compound; space group; case; functional; frequency ω at which the normalized cumulative κL reaches 50% [1/cm]; frequency ω at which the normalized cumulative κL reaches 90% [1/cm]
VBr3; P-1; at 600 K; r2SCAN+U+rVV10; 37; 101
SrCu2O4; I41/a, #88; temp. 600 K; r²SCAN; 66; 152
ZnIrTaO6; P42nm; at 600 K; r²SCAN; 60; 196
CoHfF6; R-3, #148; temp. 300 K; r2SCAN+U; 57; 181
Cu3TaTe2S2; Cmm2, #35; temp. 600 K; r²SCAN; 39; 60
LiCaAs; Pnma; at 600 K; r²SCAN; 75; 133
Li4Al3Si3O12Cl; P-43n; at 600 K; r²SCAN; 59; 158
CdIn4Sb4Se; R3m, #160; temp. 600 K; r2SCAN+rVV10; 26; 62
CaMn8S16; P-3m1, #164; temp. 600 K; r2SCAN+rVV10; 73; 165
La2PtO4; Cmce, #64; temp. 600 K; r²SCAN; 66; 344
Zr3GeO8; I-42m, #121; temp. 600 K; r²SCAN; 94; 359
Y3CuSiS7; P63, #173; temp. 300 K; r²SCAN; 47; 115
C40 tungsten silicide; -; temp. 600 K; r²SCAN; 90; 235
Ti3P-type Ta3Ge; -; temp. 600 K; r²SCAN; 49; 99
RbAgTe; P63/mmc, #194; temp. 300 K; r2SCAN+rVV10; 34; 68
LuCuO2; R-3m, #166; temp. 300 K; r²SCAN; 46; 123
TmCrO3; Pnma; at 600 K; r2SCAN+U; 64; 282
Mn2CrSbO6; P21/c, #14; temp. 600 K; r2SCAN+U; 66; 326
BaLaSi4N7; P63mc, #186; temp. 300 K; r²SCAN; 62; 328
BiIn2Te4; P4/nnc, #126; temp. 300 K; r2SCAN+rVV10; 22; 75
KLaPdO3; C2/m, #12; temp. 300 K; r²SCAN; 51; 188
LaYO2Se; P21/m, #11; temp. 600 K; r²SCAN; 58; 324
hafnium(IV) sulfide (HfS2); P21/m, #11; temp. 300 K; r²SCAN; 58; 112
SrCdB2O5; C2/c; at 300 K; r²SCAN; 44; 116
AuSiP; R3m, #160; temp. 600 K; r²SCAN; 116; 219
InGeF7; P21, #4; temp. 300 K; r²SCAN; 61; 331
hexagonal molybdenum(IV) telluride; -; temp. 300 K; r2SCAN+rVV10; 54; 91
BaZn2(BO3)2; P212121, #19; temp. 300 K; r²SCAN; 36; 130
graphite (carbon); P63/mmc, #194; temp. 600 K; r2SCAN+rVV10; 365; 757
CaSn4Te5; Immm, #71; temp. 300 K; r2SCAN+rVV10; 52; 92
AgCuCdSiSe4; I-4, #82; temp. 300 K; r²SCAN; 21; 63
InAl3N4; Cm; at 300 K; r²SCAN; 91; 304